Calculated properties

Zr2N2O in C2/m / MACE-MPA-0 (machine-learned potential) / unit-cell volume 300.0 Å³ / number of atoms in the cell 20
WC-type MoN / r²SCAN / unit-cell volume (Z = 1) 20.15 Å³ / volume per atom 10.07 Å³
CAl4I6O in R3m / SevenNet-0+D3(BJ) (machine-learned potential) / unit-cell volume (hexagonal axes, 36 atoms) 1243 Å³
orthorhombic YMn₃O₆ in Pban / r²SCAN / unit-cell volume (20 atoms) 228.2 Å³